formula, symmetry, theory, result
YCaSe₂, No. 166, LAK, conventional cell volume (hexagonal axes) 305.8 Å³; number of formula units Z 3
AgNi, No. 123, r²SCAN, unit cell volume (Z = 1) 27.58 Å³
Co₃LiN, No. 221, r²SCAN, volume of the conventional unit cell (5 atoms) 52.55 Å³; volume per atom 10.51 Å³
InLiGeF₆, No. 149, GGA-PBEsol, volume of the conventional unit cell 137.1 Å³; number of formula units Z 1
Sr₂BaTeSe₂, No. 9, MACE-MPA-0+D3(BJ) (machine-learned potential), unit-cell volume 821.2 Å³; number of formula units Z 4
Li4CuNI2, Immm, r²SCAN, unit-cell volume (Z = 2) 319.7 Å³
Ag₃SBr (silver sulfide bromide), No. 167, r²SCAN, conventional cell volume (hexagonal axes) 679.5 Å³; number of atoms in the cell 30; volume per atom 22.65 Å³
Cd₄MgS₅, No. 119, BEEF-vdW, volume of the conventional unit cell 517.5 Å³; number of formula units Z 2
ZrTi₂Ba₃O₉, No. 65, rigid-ion Morse (force field), cell volume 404.0 Å³; number of atoms in the cell 30; volume per atom 13.47 Å³
Sr2Pd3AuBi4, P-4m2, HSE, volume of the conventional unit cell 260.3 Å³; number of formula units Z 1
In2AlAsSb2, Pm, CHGNet 0.3.0 (machine-learned potential), unit cell volume (Z = 2) 380.6 Å³
Ta₄C₃Sb₂, No. 164, r2SCAN+rVV10, unit cell volume (Z = 1) 140.4 Å³
RhTa₃, No. 223, r²SCAN, unit cell volume 135.7 Å³; number of atoms in the cell 8; volume per atom 16.96 Å³
La2Mg3Zn, R-3m, r²SCAN, conventional cell volume (hexagonal axes) 469.3 Å³; number of formula units Z 3
CaSr₂BN₃, No. 123, MACE-MPA-0 (machine-learned potential), conventional cell volume 119.2 Å³; number of atoms in the cell 7; volume per atom 17.03 Å³
Al₂Ga₃As₅, No. 160, r²SCAN, unit-cell volume (hexagonal axes) 684.3 Å³; number of formula units Z 3
TaMgN₂, No. 166, r2SCAN+D3(BJ), "unit cell volume (hexagonal axes, Z = 3) 122.9 Å³"
GaNiSc₂, No. 123, SevenNet-0 (machine-learned potential), unit cell volume 69.92 Å³; number of formula units Z 1
MoNbSe₄, No. 187, rVV10, unit cell volume (6 atoms) 131.5 Å³
TiTaWC₃, No. 174, PET-OMat-S (machine-learned potential), unit-cell volume (6 atoms) 65.61 Å³
ReMoO6, Cmmm, PET-OMat-S (machine-learned potential), volume of the conventional unit cell 724.8 Å³; number of formula units Z 6; volume per atom 15.10 Å³
Ba₂Zn₂SiIn, No. 187, DFT-LDA, cell volume V 164.9 Å³; number of formula units Z 1
Ni₅Pd₂PtSi₈, No. 6, PET-OMat-S (machine-learned potential), volume of the conventional unit cell (16 atoms) 212.8 Å³
GaSr₃O, No. 221, HSE12, volume of the conventional unit cell 134.7 Å³; number of atoms in the cell 5
NiP₂TeO₉, No. 62, r2SCAN+U, conventional cell volume (52 atoms) 688.5 Å³
GaInAs₂, No. 156, PBEsol+D3, cell volume 101.7 Å³; number of formula units Z 1; volume per atom 25.43 Å³
inverse Heusler GaNiFe₂, -, PET-OMat-S (machine-learned potential), unit cell volume 189.6 Å³; number of atoms in the cell 16
Zn₂CuNiSe₄, No. 121, GGA-PBEsol, volume of the conventional unit cell (Z = 2) 330.2 Å³
Zn₂Co₃Fe₃C₂, No. 99, GGA-PBEsol, unit cell volume 101.9 Å³; number of atoms in the cell 10
CsCl-type AlPd, -, PET-OMAD-S (machine-learned potential), cell volume 28.15 Å³; number of atoms in the cell 2
SnGeO₂, No. 31, rev-vdW-DF2, unit-cell volume 145.2 Å³; number of formula units Z 2; volume per atom 18.14 Å³
CdMg₃Te₄, No. 115, r2SCAN+rVV10, unit cell volume 269.4 Å³; number of formula units Z 1; volume per atom 33.68 Å³